| crystal | space group | theory | result |
|---|---|---|---|
| C12H12Cl4N10Zn | No. 2 | r2SCAN+rVV10 | energy above the ground-state hull 266 meV atom⁻¹; cohesion energy 4.64 eV per atom; mass density 1.80 g/cm^3 |
| Li3Sr2MoO6 | C2/m | r2SCAN+U | energy above the ground-state hull 95 meV atom⁻¹; mass density 4.27 g/cm^3 |
| Cl8 Co2 Na1 Tl1 | No. 2 | r2SCAN+U+rVV10 | energy above the ground-state hull 163 meV atom⁻¹; mass density 3.39 g/cm^3; heat of formation with spin-orbit effects included -0.984 eV per atom |
| As1 C1 Mn1 Na1 O7 | No. 4 | r2SCAN+U | energy above the ground-state hull 23 meV atom⁻¹; mass density 3.05 g/cm^3 |
| CuCr2O5 | C2/c | r2SCAN+U | energy above the ground-state hull 124 meV atom⁻¹; mass density 5.19 g/cm^3 |
| ordered K0.5Na0.5CaBi | No. 99 | r2SCAN+rVV10 | energy above the ground-state hull 74 meV atom⁻¹; cohesion energy 2.71 eV per atom; mass density 4.07 g/cm^3; heat of formation with spin-orbit effects included -0.766 eV per atom |
| Mn1 Se1 Te4 Zn4 | No. 82 | r2SCAN+rVV10 | energy above the ground-state hull 38 meV atom⁻¹; cohesion energy 2.87 eV per atom; mass density 5.48 g/cm^3; heat of formation with spin-orbit effects included -0.567 eV per atom |
| C24H20Br2O6 | No. 2 | r2SCAN+rVV10 | energy above the ground-state hull 256 meV atom⁻¹; cohesion energy 5.04 eV per atom; mass density 1.85 g/cm^3 |
| Br3 Cs8 I3 O1 | No. 166 | r2SCAN+rVV10 | energy above the ground-state hull 72 meV atom⁻¹; cohesion energy 2.93 eV per atom; mass density 3.59 g/cm^3; heat of formation with spin-orbit effects included -1.728 eV per atom |
| H6 Ir1 K1 Sr1 | No. 216 | r2SCAN meta-GGA | energy above the ground-state hull 0.0 meV atom⁻¹; cohesion energy 3.28 eV per atom; mass density 4.65 g/cm^3; heat of formation with spin-orbit effects included -0.640 eV per atom |
| hexagonal antiperovskite Ba3SbN | No. 194 | r2SCAN+rVV10 | energy above the ground-state hull 0.0 meV atom⁻¹; cohesion energy 3.99 eV per atom; mass density 5.59 g/cm^3; heat of formation with spin-orbit effects included -1.133 eV per atom |
| Cu1 K2 Mn1 S4 | No. 70 | r2SCAN meta-GGA | energy above the ground-state hull 17 meV atom⁻¹; cohesion energy 3.52 eV per atom; mass density 2.78 g/cm^3 |